DFT results

## SmMg2Cu9 (P63/mmc)
DFT (r2SCAN) results
volume-normalized absorption cross section of a small nanosphere in water (400–700 nm): 22 μm²/μm³
volume-normalized absorption cross section of a small nanosphere in water (700–1350 nm): 2.2 μm²/μm³

## Mg₂Ni₅ZnB₂ (No. 127)
DFT (r2SCAN) results
volume-normalized absorption cross section of a small nanosphere in water (400–700 nm): 24 μm²/μm³
volume-normalized absorption cross section of a small nanosphere in water (700–1350 nm): 5.2 μm²/μm³